DFT results

Formula  Space group  Functional  Result
LaCo2In7  I4/mmm  DFT (PBE)  cell volume (20 atoms) 460.2 Å³
monoclinic MnScTiO<sub>4</sub> (manganese scandium titanium oxide)  No. 12  r²SCAN+U+rVV10  unit-cell volume 332.4 Å³; number of formula units Z 4
C14H16Cl2GaNP2S2  P-1  r²SCAN+rVV10  unit cell volume 937.1 Å³; number of formula units Z 2
cubic Nb<sub>4</sub>Co<sub>2</sub>N (niobium cobalt nitride)  No. 227  DFT (r2SCAN)  cell volume (112 atoms) 1561 Å³
orthorhombic BaCa<sub>2</sub>MoN<sub>4</sub> (barium calcium molybdenum nitride)  No. 31  DFT (r2SCAN)  unit cell volume 293.4 Å³; number of atoms in the cell 16
YSiGeTaO8  I-4  DFT (PBEsol)  volume of the unit cell (24 atoms) 245.7 Å³
monoclinic CSi<sub>2</sub>  No. 12  GFN1-xTB (tight binding)  volume of the unit cell 173.0 Å³; number of formula units Z 4
trigonal Mo-Ru compound Mo<sub>2</sub>Ru<sub>3</sub>  No. 164  DFT (PBEsol)  unit cell volume (10 atoms) 142.2 Å³
tetragonal La<sub>2</sub>AsSb  No. 123  PET-OMat-S (machine-learned potential)  unit cell volume 130.0 Å³; number of formula units Z 1
triclinic Li<sub>3</sub>Cu<sub>3</sub>P<sub>2</sub>S<sub>8</sub>  No. 1  hybrid DFT (HSE06)  unit cell volume 295.9 Å³; number of formula units Z 1
hexagonal YMoB<sub>4</sub> (yttrium molybdenum boride)  No. 191  SCAN  cell volume (Z = 1) 60.18 Å³; volume per atom 10.03 Å³
cubic Mg-Ag-Al compound MgAg<sub>2</sub>Al  No. 225  DFT (PBE)  unit cell volume (Z = 4) 277.1 Å³